compound & symmetry & theory & result \\
\hline
monoclinic sodium triborate (NaB$_{3}$O$_{5}$) & P2$_{1}$/c, #14 & PET-OMat (a learned potential that was trained on PBE), at its own relaxed structure and not DFT's & volume of the unit cell (Z = 12) 1251 Å³ \\
hexagonal molybdic oxide (MoO$_{3}$) & P6$_{3}$/m, #176 & DFT-r2SCAN & volume of the unit cell 369.4 Å³; number of formula units Z 6 \\
monoclinic In$_{2}$BiSbS$_{4}$ & P2/m, #10 & DFT-r2SCAN & volume of the unit cell (Z = 1) 202.7 Å³ \\
BiInP2 & R3m & PET-OMAD-S (machine-learned potential) & volume of the unit cell (hexagonal axes) 268.9 Å³; number of formula units Z 3 \\
Ag2CdTl & Pmm2 & PET-MAD-S 1.6 (machine-learned potential) & volume of the unit cell 82.31 Å³; number of atoms in the cell 4 \\
orthorhombic Co$_{2}$Cu$_{7}$Sn$_{3}$ & Imm2, #44 & DFT-r2SCAN & volume of the unit cell (Z = 2) 328.9 Å³; volume per atom 13.70 Å³ \\
monoclinic KAgO$_{2}$ & C2/m, #12 & SCAN & volume of the unit cell (Z = 2) 128.8 Å³ \\
monoclinic Cu$_{5}$Sn & C2/m, #12 & DFT-r2SCAN & volume of the unit cell 157.4 Å³; number of atoms in the cell 12; volume per atom 13.12 Å³ \\
tetragonal Mg$_{4}$PbP$_{2}$Sb$_{2}$ & P4/mmm, #123 & DFT-PBEsol & volume of the unit cell (Z = 1) 237.5 Å³ \\
rhombohedral Li$_{6}$SrMg$_{4}$Si$_{2}$Te$_{2}$Se$_{2}$ & R-3m, #166 & DFT-r2SCAN & volume of the unit cell (hexagonal axes) 1144 Å³; number of atoms in the cell 51 \\
orthorhombic Ga$_{2}$IrO$_{6}$ & Pnnm, #58 & DFT-r2SCAN & volume of the unit cell 193.0 Å³; number of atoms in the cell 18 \\
cubic Ta$_{3}$Mg & Pm-3n, #223 & DFT-r2SCAN & volume of the unit cell 145.6 Å³; number of atoms in the cell 8 \\
AlGaIn6N6Sb2 & Cm & DFT-PBEsol & volume of the unit cell 565.4 Å³; number of atoms in the cell 32 \\
monoclinic NaTe & C2/m, #12 & DFT-HSE06 & volume of the unit cell 246.1 Å³; number of atoms in the cell 8 \\
orthorhombic La$_{3}$Rh$_{2}$CdGa$_{2}$ & Amm2, #38 & DFT (LDA) & volume of the unit cell 357.5 Å³; number of atoms in the cell 16; volume per atom 22.35 Å³ \\
hexagonal HfRuP & - & DFT-r2SCAN & volume of the unit cell 134.0 Å³; number of atoms in the cell 9 \\